DFT results

| compound | space group | case | functional | remark | result | lab value |
|---|---|---|---|---|---|---|
| NaTlNiF6 | P-31c | - | r²SCAN+U | - | rms displacement at 298 K (F, c) 0.143 Å; rms displacement at 298 K (F, perpendicular to c) 0.124 Å | - |
| RbSiSe3 | P-1, No. 2 | - | r²SCAN+rVV10 | - | electron mass (at 19° from the normal to the bc plane) 0.46 m_e; electron mass (at 20° from b) 1.1 m_e; electron mass (at 14° from the normal to the ab plane) 3.3 m_e | - |
| Ba2Rh5Sb4 | Fmmm, No. 69 | - | r2SCAN | - | unscreened plasma energy of free electrons 2.95 eV; least unscreened plasma energy over polarisations 2.14 eV; lowest plasmon 11.54 eV; sunlight absorbed by an opaque piece 50 %; daylight through a 10 nm film 34 %; width of hyperbolic range 0.00 eV | - |
| cristobalite-type BPO4 | I-4 | - | r2SCAN | - | static dielectric constant 4.8 | - |
| K3Fe5F15 | Pbam, No. 55 | - | r²SCAN+U | - | mean Bader charge (K) 0.91 e; mean Bader charge (Fe) 1.83 e; mean Bader charge (F) -0.79 e | - |
| Ni2FeF6 | P42/mnm, No. 136 | temperature: 300 | r²SCAN+U | - | share of the heat-carrying phonons' scattering that is by four-phonon collisions at 300 K by the Boltzmann equation in r2SCAN+U 9.7 %; free path beyond which half of the heat is carried at 300 K by the Boltzmann equation in r2SCAN+U 23.2 nm | - |
| NaInO2 | R-3m, No. 166 | - | r2SCAN | - | bulk modulus 105 GPa | - |
| CaLaCuGa | F-43m, No. 216 | - | r2SCAN | - | mean Bader basin volume (Ca) 14.7 Å³; mean Bader basin volume (La) 24.9 Å³; mean Bader basin volume (Cu) 26.7 Å³; mean Bader basin volume (Ga) 32.0 Å³ | - |
| non-crystalline Ge0.05Si0.18Se0.67S0.1 | - | - | a learned potential | - | density 3.279 g/cm³; number density 30.471 atoms/nm³; mean coordination 2.462 | - |
| TiRh4In3 | I4/mmm, No. 139 | - | r2SCAN | - | bulk modulus 181 GPa | - |
| Th3P4-type Nd3S4 | - | - | r2SCAN | - | density 5.87 g/cm³; energy above competing phases 39 meV/atom; states at Fermi level 0.69 per eV per atom | density = 6.02 g/cm³ (x-ray) |
| RbTl3Np2Se6 | C2/m, No. 12 | - | r²SCAN+rVV10 | - | electron density of states mass 14 m_e; effective density of conduction states at 300 K 1.3e+21 per cm³; distance to the next conduction band of its spin 0.00 eV; hole mass 1.3 m_e; hole density of states mass 1.1 m_e; effective density of valence states at 300 K 3e+19 per cm³ | - |
| CaNiCrO(PO4)2 | Pnma, No. 62 | - | r²SCAN+U | - | field gradient Vzz (Ca) -2.62 ×10²¹ V/m²; field gradient's asymmetry (Ca) 0.89; quadrupole coupling size (Ca) 2.59 MHz; highest NQR line (Ca) 0.507 MHz; field gradient Vzz (Ni) 1.35 ×10²¹ V/m²; field gradient's asymmetry (Ni) 0.78 | - |
| alpha-Ti | P63/mmc, No. 194 | uniaxial [0001] strain of +1% | HSE06 | - | calculated band gap 0.00 eV | unstrained Ti (P63/mmc): band gap = 0 eV (a metal, no gap) |
| AgHgAsS3 | Cc | carriers: holes, per-atom: 0.05 | r2SCAN | - | superconducting temperature with 0.05 holes per atom in r2SCAN 8.2 K; superconducting temperature by anisotropic theory with 0.05 holes per atom in r2SCAN 8.5 K; electron-phonon coupling λ with 0.05 holes per atom in r2SCAN 2.05; logarithmic mean energy of the phonons that couple with 0.05 holes per atom in r2SCAN 4.1 meV | - |
| CrRh | Pmma, No. 51 | at p = 6 GPa | PBEsol | - | density of states within about 0.2 eV of the Fermi level 0.965 states/eV per atom; mean Fermi velocity 3.619 10⁵ m/s | - |
| Ca3SeC3 | P-6m2 | - | SG4 | - | lowest optical phonon at the zone centre (negative if imaginary) 80.40 cm⁻¹; mean electronic relative permittivity 5.923; long-wavelength refractive index (mean over directions) 2.434 | - |
| Sc2InGaO6 | R3, No. 146 | R3 ordering, 67% unlike pairs | MACE-MPA-0 (machine-learned potential) | - | bulk modulus 130 GPa | - |
| Lu3Ge4 | Cmcm, No. 63 | - | r2SCAN | - | plasma frequency 3.37 eV; rms Fermi velocity 6.04 ×10⁵ m/s; resistivity times mean free path 27.1 ×10⁻¹⁶ Ω m²; lowest plasma frequency 2.90 eV; highest plasma frequency 3.75 eV; resistivity times mean free path along best axis 22.3 ×10⁻¹⁶ Ω m² | - |
| TiSnSe4 | P2/m, No. 10 | - | r²SCAN+rVV10 | metallic, and in good metals electrons carry most of the heat | bulk over shear modulus 2.23; longitudinal sound speed 3.17 km/s; transverse sound speed 1.68 km/s; mean sound speed 1.88 km/s; Debye temperature 192 K; minimum lattice thermal conductivity 0.43 W/(m K) | - |
| LaAu2Ga2Sn | P-3m1, No. 164 | - | r2SCAN | - | states at Fermi level with spin-orbit coupling 0.40 per eV per atom | - |
| La4As3Te | Pmmm, No. 47 | - | r²SCAN+rVV10 | - | field gradient Vzz (Te) -4.47 ×10²¹ V/m²; field gradient's asymmetry (Te) 0.12 | - |
| Tl4Nb2O7 | P-3m1, No. 164 | - | HSE06 | - | calculated band gap 3.04 eV | - |
| C15H10BrFO2S | P-1 | - | HSE06 | - | calculated least direct gap 3.51 eV; calculated band gap with spin-orbit coupling 3.45 eV | - |